Task: estimate the r2SCAN result for vanadium-site Ta (Ta_V) in VP2O7 [C2/c] (1 of 4 replaced).
Answer: computed max. energy gap near EF 1.006 eV and computed HOMO-LUMO energy gap ΔEHL 0.216 eV

Task: estimate the HSE06+D3(BJ) result for Se-site S (S_Se) (site 2 of 10) in ordered W0.2Mo0.8Se2 [Cm] (1 of 20 replaced).
Answer: computed max. energy gap near EF 1.415 eV and computed HOMO-LUMO energy gap ΔEHL 1.415 eV
When undoped W0.2Mo0.8Se2 (alloy, P63/mmc) is measured, the smallest direct gap is 1.55 eV (single crystal, 300 K, A exciton transition energy, exciton binding not added, piezoreflectance).

Task: estimate the DD-PBE0 result for W-site Mg (Mg_W) in WO3 [P-421m] (1 of 8 replaced) (remark: doubtful: the moment doesn't fit the electron count, so bands are partly filled on this k-mesh).
Answer: computed max. energy gap near EF 1.316 eV, computed HOMO-LUMO energy gap ΔEHL 0.000 eV, net magnetic moment of the simulation cell (spin only) 3 Bohr magnetons and max. atomic spin moment ms 1.264 Bohr magnetons
As measured, WO3 (P21/c) has a band gap of 2.8 eV (n-type).

Q: What does HSE06 give for a neutral Zr-site vacancy (V_Zr) in InNiZrLi [F-43m] (simulation box of 32 atoms)?
A: The computed max. energy gap near EF is 0.296 eV and the computed HOMO-LUMO energy gap ΔEHL is 0.000 eV.